{"compound": "Al₂SnO₄", "space_group": "#40", "method": "r2SCAN", "theoretical E_g of the non-polar reference phase [eV]": 3.76}
{"compound": "Ba2InSbS5", "space_group": "Cmc21", "method": "r²SCAN+rVV10", "theoretical E_g of the non-polar reference phase [eV]": 0.48}
{"compound": "AgCrS2", "space_group": "R3m", "method": "r2SCAN", "theoretical E_g of the non-polar reference phase [eV]": 1.34}